| crystal | symmetry | system | theory | remark | result |
|---|---|---|---|---|---|
| Br₆Cs₂NaSb | Fm3̄m | (111) slab | r2SCAN+rVV10 | - | surface energy σ 0.24 J m-2 |
| SrPt2Al | R-3m | (10-11) surface, ending in half a plane of Sr over Pt | r2SCAN | - | surface energy σ 1.16 J m-2 |
| La3Bi5Sc7IrO24 | P1 | - | HSE06 | - | computed E_gap 3.27 eV |
| Al₈CaLa₃ | R3m | - | r2SCAN | - | spectral extent of optical hyperbolicity 0.00 eV; absorptive part ε2 of the interband dielectric function averaged from 800 to 2500 nm 51 |
| F₆MgMnSn | P312 | - | r2SCAN+U | - | number of electrons in occupied 2p states per F atom 5.7; F 2p-band center vs. VBM (occupied states) -4.67 eV |
| MgCN₂ (magnesium cyanamide) | P6₃/mmc | shear strain of +6.75% between the [11̄00] and [0001] directions | G0W0+BSE | - | ground-state direct-exciton binding energy 1.258 eV; n_BSE(589 nm) 1.828 |
| Fe₄VZr₃ | P4/mmm | - | r2SCAN | - | real part of the dielectric function at 633 nm 1.4; dielectric loss factor ε″ at 633 nm wavelength 20 |
| Si₃Y | I4/mmm | yttrium-site scandium (Sc_Y) (17-fold site), 1 out of 8 | HSE06 | - | substitution energy E_sub 0.56 eV |
| LuOCl (lutetium oxychloride) | R3̄m | - | r2SCAN+rVV10 | - | conduction-band effective mass parallel to the ab plane 0.92 m₀; electron effective mass along [001] 44 m₀ |
| CsS₄SiY | P2₁ | - | r2SCAN+rVV10 | - | volume per atom 26.5 Å^3/atom |
| KCaBr₃ (potassium calcium bromide) | Pnma | 300 K | r2SCAN+rVV10 | - | a-axis lattice thermal conductivity 0.70 W m⁻¹ K⁻¹; phonon thermal conductivity along b 0.71 W m⁻¹ K⁻¹; lattice thermal conductivity along the c axis 0.55 W m⁻¹ K⁻¹ |
| Hf2Ge | I4/mcm | - | r2SCAN | - | root-mean-square displacement of Hf along one axis at 0 K 0.029 angstrom; root-mean-square displacement of Ge along one axis at 0 K 0.036 angstrom |
| Dy₂S₄Zn | Pnma | - | r2SCAN | 4f levels left out | computed direct band gap 2.72 eV |
| As₄HfNi₂Pd₂Ti₂ | Pm | p-type carriers | r2SCAN + spin-orbit coupling | The undoped crystal's own electrons and holes change the coefficient by 10 μV/K or more up to 10²⁰ per cm³ at 300 K, up to 10²¹ at 600 K and up to 10²¹ at 900 K, and the second set's often at heavier doping and lower temperature too. Those values, of which some even have their sign reversed, hang on the overlap, and on giving electrons and holes the same relaxation time. r2SCAN can close a real gap. HSE06 gives these bands no gap | Seebeck coefficient α for a doping density of 1e+18/cm³ at 600 K 4 μV/K; Seebeck coefficient α for a doping density of 1e+19/cm³ at 600 K 5 μV/K; Seebeck coefficient α for a doping density of 1e+20/cm³ at 600 K 13 μV/K; Seebeck coefficient α for a doping density of 1e+21/cm³ at 600 K 51 μV/K |
| NiZn4 | I4/m | - | r2SCAN | - | bulk modulus K 124 GPa |
| GeSe(100) (Pnma)/SiO₂(101̄1) (P3₂21), fit 2 | - | - | r2SCAN+rVV10 | - | smallest cross-interface atomic separation 1.81 angstrom |
| AgHfS₃Tl | P2₁/m | - | r2SCAN | - | volume per atom 23.3 Å^3/atom |
| EuPt | P6₃/mmc | - | HSE06 | - | bulk modulus K 62 GPa |
| amorphous Ta48Ti26W26 oxide | - | - | r2SCAN+rVV10 | a learned potential made the glass | average BEC of O -2.36 e; average BEC of Ta 6.44 e; average BEC of Ti 5.33 e; average BEC of W 5.75 e |
| AlMgPd | Pnma | - | r2SCAN | - | Pd 4d partial density of states at the Fermi level per eV per Pd atom 0.14; Al 3p partial density of states at the Fermi level per eV per Al atom 0.49 |
| MoO₆Sr₂Ta | Fm3̄m | - | r2SCAN+U | - | net spin moment 0.00 μB per atom |
| MoAl3 | C2/m | - | HSE06 + spin-orbit coupling | - | undoped Seebeck coefficient along the best-conducting direction at 300 K -180 μV/K; undoped Seebeck coefficient along the best-conducting direction at 600 K -134 μV/K; undoped Seebeck coefficient along the best-conducting direction at 900 K -130 μV/K; S (undoped, second-best conducting axis, 300 K) -159 μV/K; S (undoped, second-best conducting axis, 600 K) -142 μV/K; S (undoped, second-best conducting axis, 900 K) -152 μV/K |
| ordered Mg₀.₅Cd₀.₅Se | P4/mmm | - | BEEF-vdW | - | formation energy from the elements -0.84 eV per atom |
| Sb₂Tl₇ | Im3̄m | Mössbauer hyperfine parameters of 121Sb | r2SCAN+rVV10 | - | δ(Sb) relative to InSb -1.83 mm/s |